At the GGA-PBEsol level, Y₂FeNiGe₄ in Amm2, orthorhombic shows a volume of the conventional unit cell of 277.6 Å³ and a number of formula units Z of 2.
According to GGA-PBEsol, Fe₅PtPdNi in Amm2, orthorhombic has a cell volume V (16 atoms) of 195.5 Å³ and a volume per atom of 12.22 Å³.